PBEsol+DMFT run on MoTa2 (P-3m1, No. 164) finished: γ = 7.266 mJ/(mol K²)
PBEsol+DMFT run on AlRh2W (P4/mmm, No. 123) (remark: doubtful: differences from other cells or methods may come from unequal k-meshes, smearings or other settings) finished: γ = 2.564 mJ/(mol K²)